Pd5Mg2Sb [Pbam] by DFT-r2SCAN → unit-cell volume 255.0 Å³, number of atoms in the cell 16
rubidium fluoride [Pm-3m] by r2SCAN+rVV10 → unit-cell volume (2 atoms) 37.42 Å³
NbFeNiGa [I-4m2] by DFT-r2SCAN → unit-cell volume 103.2 Å³, number of formula units Z 2
Hf2Ni3Si4 [Cmce] by DFT-PBE → unit-cell volume 486.7 Å³, number of formula units Z 4
half-Heusler ZrFeTe by DFT-r2SCAN → unit-cell volume 222.1 Å³, number of atoms in the cell 12
Zn4O3S [I-42m] by DFT-r2SCAN → unit-cell volume (Z = 2) 215.5 Å³
Zn3La3Si2Ge [R32] by DFT (LDA) → unit-cell volume (hexagonal axes) 580.1 Å³, number of atoms in the cell 27
Cr2BaAs2 [I4/mmm] by DFT-PBEsol → unit-cell volume (Z = 2) 201.6 Å³
TaBiCa2O6 [C2/m] by DFT-r2SCAN → unit-cell volume (20 atoms) 279.8 Å³
ZnCdSe2 [P-4m2] by PET-OMAD-S (machine-learned potential) → unit-cell volume 100.5 Å³, number of formula units Z 1
CaAg2S2 [I41/amd] by DFT-HSE06 → unit-cell volume (20 atoms) 440.2 Å³
HfZrO4 [I41/a] by DFT (LDA) → unit-cell volume 257.1 Å³, number of atoms in the cell 24, volume per atom 10.71 Å³
Cr3O5HF [Cm] by DFT-r2SCAN → unit-cell volume (Z = 2) 188.4 Å³
Ga2Al2As3Bi [Pm] by GFN1-xTB (tight binding) → unit-cell volume (8 atoms) 211.1 Å³, volume per atom 26.39 Å³
Al2W3Ti3C4 [P3m1] by DFT-PBEsol → unit-cell volume (12 atoms) 144.0 Å³
Ni2Ru6Sc3Lu [R3m] by DFT-PBEsol → unit-cell volume (hexagonal axes) 555.1 Å³, number of atoms in the cell 36
Pt5Ti [Cmmm] by PET-MAD-S 1.6 (machine-learned potential) → unit-cell volume (12 atoms) 182.1 Å³
InPrSe2 [Amm2] by PET-OMat-S (machine-learned potential) → unit-cell volume (8 atoms) 211.0 Å³
CsCuTe4 [P212121] by r2SCAN+rVV10 → unit-cell volume 836.4 Å³, number of atoms in the cell 24, volume per atom 34.85 Å³
TePCl [P3m1] by PET-MAD-S 1.6+D3(BJ) (machine-learned potential) → unit-cell volume 73.71 Å³, number of formula units Z 1, volume per atom 24.57 Å³
half-Heusler TaCoSn [F-43m] by r2SCAN+rVV10 → unit-cell volume (Z = 4) 205.6 Å³
SbS2 [C2/m] by rev-vdW-DF2 → unit-cell volume 561.9 Å³, number of atoms in the cell 24
W2Nb2CN [P4mm] by r2SCAN+rVV10 → unit-cell volume 76.64 Å³, number of formula units Z 1, volume per atom 12.77 Å³
HfGaAl [P4/nmm] by DFT-PBEsol → unit-cell volume (6 atoms) 103.9 Å³, volume per atom 17.32 Å³
platinum by rSCAN → unit-cell volume 61.46 Å³, number of atoms in the cell 4
WHfCrN3 [P3m1] by DFT-r2SCAN → unit-cell volume (6 atoms) 60.36 Å³
Ca3WO6 [R-3] by DFT-PBEsol → unit-cell volume (hexagonal axes) 824.8 Å³, number of atoms in the cell 60
MgI2 [P-3m1] by DFT-PBE → unit-cell volume (Z = 1) 120.3 Å³, volume per atom 40.09 Å³
strontium zinc oxide [P3_121] by DFT-r2SCAN → unit-cell volume (Z = 3) 182.1 Å³
AgLaMg2 [F-43m] by DFT-PBEsol → unit-cell volume (Z = 4) 377.8 Å³
alpha-cristobalite silicon dioxide [P4_12_12] by revPBE → unit-cell volume (Z = 4) 169.5 Å³
ZrAu2PtO5 [Pmn2_1] by DFT-r2SCAN → unit-cell volume 1007 Å³, number of formula units Z 8